r2SCAN meta-GGA run on Bi4B6O15 (C2/c) finished: unit cell volume (100 atoms) = 1031 Å³